[GW (G0W0@PBEsol)] hexagonal RbCsSc2Te4 (space group P-6m2, No. 187): theoretical smallest direct gap = 2.557 eV
[r²SCAN] Ca6MnN5 (space group P63/mcm): shear modulus μ = 42.1 GPa, Young's modulus (Y) = 108 GPa, ν = 0.28, calculated density = 2.98 g/cc, bulk modulus −V(∂P/∂V) = 83.8 GPa, AU = 0.37
[r²SCAN] rhombohedral SrCa6Zn8Os(CO3)16 (space group R-3, No. 148): bulk modulus B = 107 GPa
[rev-vdW-DF2] monoclinic W2MoS4Te2 (space group Cm, No. 8): cell volume per atom = 20.4 Å³ per atom
[r²SCAN] Fe3PtNi4 (space group Pmmm), neutral Pt vacancy, 32-atom cell, from the pure elements: energy of formation = 1.72 eV
[r²SCAN] Ta6PtAl (space group Pm-3): interband part of Im ε(ω) at a photon energy of 3 eV = 17, interband part of Im ε(ω) at a photon energy of 5 eV = 11
[r²SCAN] tetragonal Hf4NiGa (space group P4/mcc, No. 124): mean density of states in a window of roughly ±0.4 eV centred on EF = 1.052 states/eV per atom
[perturbation theory (r²SCAN)] trigonal BiCdTeI3 (space group P3m1, No. 156), temperature: 900, bands: hse06, carriers: electrons, doping: 19: ε∞ (AMSET input) = 6.8
[r²SCAN] hexagonal Hf6CrBi2 (space group P-62m, No. 189): theoretical Eg (with SOC) = 0.00 eV
[r²SCAN+rVV10 and r²SCAN] Ag2S3 (space group Fdd2): Raman shift of the strongest line = 244 1/cm, % of total integrated Raman intensity in the dominant peak = 21, scattering efficiency of the strongest Raman line = 2100 ×10⁻⁹ per cm per sr, differential Raman cross section per unit volume summed over all lines = 9800 ×10⁻⁹ per cm per sr, mean ε∞ = 7.10
[PET-MAD-S 1.6 (machine-learned potential)] orthorhombic In3GaN2As2 (space group Pmm2, No. 25) (remark: without LO-TO splitting): highest optical phonon frequency at Γ = 502 1/cm
[HSE] monoclinic InAlSe2 (space group C2/m, No. 12): frequency of the lowest Γ-point optical mode (negative values denote imaginary frequencies) = 15.04 1/cm
[r²SCAN] RuTa2(P2O7)3 (space group P21/c): conduction-band density-of-states effective mass = 3.8 m₀, 300 K effective density of conduction-band states NC = 1.8e+20 per cm³, gap to the next-higher conduction band = 0.00 eV, hole effective mass = 26 m₀, hole density-of-states effective mass = 18 m₀, valence-band effective DOS at 300 K = 1.9e+21 per cm³
[GGA-PBEsol] hexagonal TiTa3N4 (space group P-6m2, No. 187), (11-20)-oriented surface: work function φ = 4.62 eV
[r²SCAN] triclinic PbCuAsO4 (space group P-1, No. 2): principal EFG component Vzz at the As site = -1.99 ×10²¹ V/m², EFG asymmetry (As) = 0.88, As quadrupolar coupling magnitude = 15.0 MHz, highest pure quadrupole resonance frequency of arsenic = 8.40 MHz
[r²SCAN] Sr3V2O3S4 (space group P63), at 600 K: frequency at which the normalised accumulated lattice thermal conductivity reaches 50% = 35 1/cm, frequency at which the normalised accumulated lattice thermal conductivity reaches 90% = 183 1/cm
[r²SCAN] monoclinic AgPtF6 (space group C2/c, No. 15): Ag spin moment magnitude (with SOC) = 0.47 Bohr magnetons
[BEEF-vdW] monoclinic Ga2Al3As5 (space group C2, No. 5): theoretical smallest direct gap = 1.118 eV
[r²SCAN] monoclinic CuNb(PO4)2 (space group P21/m, No. 11), at 600 K: third-order anharmonic force in classically sampled thermal configurations as a percent of the harmonic force = 19, four-phonon percentage of the total scattering rate of heat-carrying phonons = 30, percentage contribution of tunneling to thermal conductivity = 27
[r²SCAN] tetragonal MgMnPd (space group P4/nmm, No. 129): bulk modulus B = 86 GPa
[r²SCAN] BaPtTeO6 (space group P312): Fröhlich coupling constant α for electrons = 3.75, conduction-band polaron binding energy = 158 meV, m*_pol (electron) = 4.0 m₀, Fröhlich coupling constant α for holes = 6.45, average ħω_LO = 41 meV
[r²SCAN] orthorhombic TaGa3 (space group Imm2, No. 44): heat of formation = -0.11 eV/atom
[r²SCAN] orthorhombic Rh5Pt (space group Cmmm, No. 65) (remark: without LO-TO splitting): highest optical phonon frequency at Γ = 230 1/cm
[r²SCAN] SrBi6O4(PO4)4 (space group P-1), neutral Bi vacancy, site 2i at 0.19 0.7 0.67, Bi-rich: unrelaxed defect formation energy = 9.16 eV, ΔM_tot = 1 Bohr magnetons